AlInP2(100) [zincblende (110)] covered by bismuth oxyselenide (103); r²SCAN+rVV10; work of interfacial separation: 1.29 J/m^2; minimum atom–atom distance between film and substrate: 1.73 Å; interfacial dipole energy: -0.73 eV
BiFTe [P3m1, #156], +0.8% axial strain in the [11-20] direction; r²SCAN+D3(BJ); E_strained − E_unstrained: 0.330 meV/atom; σ_uniaxial (tensile > 0): 0.533 GPa
BaPt6Sb4 [I-42m, #121]; r2SCAN meta-GGA; D(E_F): 0.41 per eV per atom
GaTa4Zn [P4/mcc, #124]; r2SCAN meta-GGA; volume-normalized absorption cross section of a small nanosphere in water (400–700 nm): 12 μm²/μm³; volume-normalized absorption cross section of a small nanosphere in water (700–1350 nm): 4.6 μm²/μm³
Pb2SnSSe2 [P-3m1], -1% biaxial strain in the (10-10) plane; BEEF-vdW (remark: without LO-TO splitting); highest phonon wavenumber at q = 0 (without LO–TO splitting): 196 cm^-1
AgCuSbO4 [Imma]; r²SCAN+U; abs(m_spin) on Cu (SOC): 0.67 μ_B; spin contribution to the total magnetic moment with SOC: 1.00 μB per formula unit
Ce2U2B3C5 [Pmm2]; SevenNet-0 (machine-learned potential); arithmetic mean of the Voigt and Reuss shear moduli: 69.99 GPa; E_VRH: 181.2 GPa; highest Gamma-point phonon wavenumber of the calculated cell: 1029 cm^-1; VRH Poisson's ratio: 0.295; polycrystalline longitudinal elastic wave velocity v_l: 4.998 km s⁻¹; aggregate shear-wave velocity V_S: 2.696 km s⁻¹
C6FeKN3O3 [R-3, #148]; r²SCAN+rVV10; exfoliation energy: 10.2 meV/Å^2; exfoliation energy E_exf: 14 meV/atom; monolayer ionization energy: 6.68 eV; χ (monolayer): 1.69 eV
CaCrO6Si2 [C2/c, #15]; r²SCAN+U (remark: has imaginary modes); frequency of the most unstable phonon mode: -141 cm^-1; highest phonon frequency ω_max: 1132 cm^-1; maximum ω_LO(Γ): 1114 cm^-1
Ag2BPt2 [P4/mbm, #127]; r2SCAN meta-GGA; calculated fundamental gap including spin–orbit effects: 0.00 eV
Ag2CdSSe3Sn [Cm, #8], electron carriers; HSE06 + spin-orbit coupling; Seebeck coefficient (1e+18 cm⁻³ doping, 900 K): -363 uV/K; Seebeck coefficient (1e+19 cm⁻³ doping, 900 K): -189 uV/K; Seebeck coefficient (1e+20 cm⁻³ doping, 900 K): -70 uV/K
Co3Fe4Pd [I4/mmm, #139], (100)-oriented surface, 3.8 Å thick; r2SCAN meta-GGA; WF: 4.57 eV
Hf3Ti/a-Al2O3 interface; r²SCAN with HSE06 band edges (remark: a learned potential made the glass; doubtful); barrier height Φ_Bp: 4.69 eV
C7H6AgN5 [P21/c]; r²SCAN + spin-orbit coupling; valence-band spin splitting: 0.00 meV; valence-band linear Rashba/Dresselhaus spin-splitting coefficient: 0.00 eV Å; CB spin splitting: 0.00 meV; spin-splitting coefficient α_CB: 0.00 eV Å
YIr2/InGaP2(001) interface; r²SCAN with HSE06 band edges (remark: this method failed its lab check); barrier height Φ_Bn: 0.56 eV; barrier height Φ_Bp: 1.17 eV
VCrFeSi [F-43m]; DFT (PBEsol); net magnetic moment μ: 0.23 μ_B/atom
alpha-B6O, holes; HSE06 + spin-orbit coupling; Seebeck coefficient (1e+18 cm⁻³ doping, 600 K): 618 uV/K; Seebeck coefficient (1e+19 cm⁻³ doping, 600 K): 421 uV/K; Seebeck coefficient (1e+20 cm⁻³ doping, 600 K): 235 uV/K; Seebeck coefficient (1e+21 cm⁻³ doping, 600 K): 97 uV/K
YFeSi [P4/nmm]; DFT (PBEsol); min. optical phonon freq. at Γ (imag. as negative): 139.2 cm^-1
potassium/indium arsenide (001) interface; r²SCAN with HSE06 band edges (remark: this method failed a lab check: a barrier's change between two contacts on one III–V crystal; this method failed a lab check: a barrier's change between two nitrides or other such compounds on Si or Ge); barrier height Φ_Bn: -0.647 eV; barrier height Φ_Bp: 0.896 eV
Fm-3m TiN(100) on P-3m1 CaCd2Sb2(10-11); r²SCAN+rVV10 (remark: this method failed a lab check: work of separation); work of interfacial separation: 0.65 J/m^2
AgCl6ThTl [P-31c, #163]; r²SCAN+rVV10; hole effective mass m_h* in the (001) plane: 2.1 m_e; effective mass of holes in the c direction: 2.1 m_e
MnN2W [R3m, #160]; r2SCAN meta-GGA; mass per unit volume: 10.39 g/cm³; decomposition energy (negative if stable): 35 meV/atom; cohesive energy: 5.79 eV per atom
MgZrIrIn [F-43m], Sn on In's site, in the growth that favours it most; r²SCAN with HSE06 band edges; ΔE_f(q = +1) with the Fermi energy at the VBM: -0.21 eV; ΔE_f(q = 0) with the Fermi energy at the VBM: 0.88 eV
mullite-type AlBO4Pb, at 300 kelvin; r2SCAN meta-GGA; third- to second-order force ratio F_3/F_2 in percent at classical thermal displacements: 12; four-phonon percentage of the total scattering rate of heat-carrying phonons: 4; percentage contribution of tunneling to thermal conductivity: 9